- NiZnGa in P4₂/mmc: DFT (PBEsol) in-plane ρλ product 9.053 10⁻¹⁶ Ω m², bulk resistivity × MFP, c direction 12.52 10⁻¹⁶ Ω m², VRH Poisson's ratio 0.296, aggregate compressional wave velocity VP 5.166 km/s, vt (polycrystal) 2.781 km/s, Debye temperature derived from elastic moduli 378.3 K
- TiNiIn in P6₃/mmc, at the lattice parameters of TiPtIn: DFT (PBEsol) in-plane ρλ product 23.77 10⁻¹⁶ Ω m², bulk resistivity × MFP, c direction 4.949 10⁻¹⁶ Ω m²